Simulation summary

According to HSEsol, Zn₃SnSeTe₃ (P4/mmm, #123) has a conventional cell volume of 191.7 Å³, a number of formula units Z of 1 and a volume per atom of 23.96 Å³.
At the r2SCAN level, PbFCl-type CaHCl (P4/nmm) shows a volume of the conventional unit cell (Z = 2) of 100.1 Å³ and a volume per atom of 16.69 Å³.
According to mBEEF, SrAl₂SnO₆ (P4/mmm, #123) has a volume of the unit cell of 102.3 Å³ and a number of formula units Z of 1.
According to r2SCAN, V₃Ga₂Al₇ (I4/mmm, #139) has a cell volume V of 344.9 Å³ and a number of formula units Z of 2.
At the PBE level, CsCl-type iron monoaluminide shows a cell volume (Z = 1) of 23.76 Å³.
At the PET-OMat-S (machine-learned potential) level, tetragonal SiS2 (I-42d) shows a volume of the unit cell of 279.2 Å³, a number of atoms in the cell of 12 and a volume per atom of 23.27 Å³.
According to WC, MgZrIrCo (F-43m, #216) has a unit cell volume (Z = 4) of 244.7 Å³ and a volume per atom of 15.29 Å³.
At the PBEsol level, Ti₆TlInN₂ (P4/mmm, #123) shows a cell volume V of 143.5 Å³, a number of formula units Z of 1 and a volume per atom of 14.35 Å³.
According to r2SCAN, half-Heusler ZrCoBi has a cell volume V of 236.5 Å³ and a number of formula units Z of 4.
According to r2SCAN, Sc₃Hf₃Ti₂N₈ (R-3m, #166) has a unit-cell volume (hexagonal axes, Z = 3) of 529.0 Å³ and a volume per atom of 11.02 Å³.
According to mBEEF, SrCaCl₄ (P4/mmm, #123) has a unit cell volume (6 atoms) of 166.3 Å³.
At the r2SCAN level, NiRuP4 (P21) shows a volume of the conventional unit cell (Z = 2) of 172.9 Å³.
At the r2SCAN level, Heusler ScPd₂Al (Fm-3m, #225) shows a unit-cell volume of 255.2 Å³ and a number of formula units Z of 4.
At the LAK level, Cd2SiO4 (Fddd) shows a unit cell volume of 720.7 Å³ and a number of formula units Z of 8.
At the r2SCAN level, Mg₂NiIrO₆ (P2₁/c, #14) shows a volume of the unit cell (Z = 2) of 195.2 Å³.
According to HSE06, K₂AlH₅ (P4/mmm, #123) has a unit cell volume (8 atoms) of 124.3 Å³.
According to r2SCAN+SOC, LuAgSSe (R-3m, #166) has a unit-cell volume (hexagonal axes, 24 atoms) of 538.4 Å³ and a volume per atom of 22.43 Å³.
At the PET-OMat-S (machine-learned potential) level, NbWRhAl (P4mm, #99) shows a cell volume of 63.34 Å³ and a number of atoms in the cell of 4.
At the HISS+SOC level, La₂Ag₂AlInGa₄ (Pmm2, #25) shows a cell volume V of 213.7 Å³, a number of formula units Z of 1 and a volume per atom of 21.37 Å³.
At the optB88-vdW level, NbP (niobium phosphide) (I4₁md, #109) shows a cell volume V of 130.0 Å³ and a number of formula units Z of 4.
According to MACE-MPA-0+D3(BJ) (machine-learned potential), K2NiF4-type strontium orthostannate (I4/mmm, #139) has a volume of the unit cell (14 atoms) of 209.8 Å³.
At the PBEsol level, GeHfO₃ (Pm-3m, #221) shows a unit cell volume (5 atoms) of 67.53 Å³.
At the PET-OMat-S (machine-learned potential) level, Mo₂Mn₃Co (R-3m, #166) shows a conventional cell volume (hexagonal axes) of 220.0 Å³ and a number of atoms in the cell of 18.
At the r2SCAN+rVV10 level, K₄Na₄W₇MoO₂₄ (P4mm, #99) shows a unit cell volume of 472.8 Å³, a number of atoms in the cell of 40 and a volume per atom of 11.82 Å³.